Calculated properties

Compound	Space group	Functional	Volume of the conventional unit cell [Å³]	Number of atoms in the cell
LaMnAs	P4/nmm	SevenNet-0 (machine-learned potential)	125.6	6